| crystal | symmetry | method | result |
|---|---|---|---|
| ZrPtGe | Pnma | r2SCAN meta-GGA | interband part of Im ε(ω) at a photon energy of 3 eV 17; interband part of Im ε(ω) at a photon energy of 5 eV 10 |
| Cr2CAs | P63/mmc | r2SCAN meta-GGA | interband part of Im ε(ω) at a photon energy of 3 eV 17; interband part of Im ε(ω) at a photon energy of 5 eV 11 |
| rhombohedral ordered Mg0.5Zn4.5Ag | R-3m, No. 166 | r2SCAN meta-GGA | interband part of Im ε(ω) at a photon energy of 3 eV 16; interband part of Im ε(ω) at a photon energy of 5 eV 2.9 |
| Hf2MoCu | Fm-3m | r2SCAN meta-GGA | interband part of Im ε(ω) at a photon energy of 3 eV 11; interband part of Im ε(ω) at a photon energy of 5 eV 11 |
| tetragonal AlTi8C4 | I4/m, No. 87 | r2SCAN meta-GGA | interband part of Im ε(ω) at a photon energy of 3 eV 15; interband part of Im ε(ω) at a photon energy of 5 eV 9.4 |
| rhombohedral Hf5P2Te4 | R-3m, No. 166 | r2SCAN+rVV10 | interband part of Im ε(ω) at a photon energy of 3 eV 14; interband part of Im ε(ω) at a photon energy of 5 eV 8.5 |
| orthorhombic AgPt3Sr4 | Pmm2, No. 25 | r2SCAN meta-GGA | interband part of Im ε(ω) at a photon energy of 0.5 eV 11; interband part of Im ε(ω) at a photon energy of 0.75 eV 8.3; interband part of Im ε(ω) at a photon energy of 1 eV 13; interband part of Im ε(ω) at a photon energy of 1.25 eV 17; interband part of Im ε(ω) at a photon energy of 1.5 eV 15; interband part of Im ε(ω) at a photon energy of 2 eV 13 |
| cubic AlRhRuMn | F-43m, No. 216 | r2SCAN meta-GGA | interband part of Im ε(ω) at a photon energy of 3 eV 19; interband part of Im ε(ω) at a photon energy of 5 eV 7.3 |